Computed values

According to DFT-HSE06, demartinite (K₂SiF₆) has a total magnetic moment of 0.00 μB/formula unit.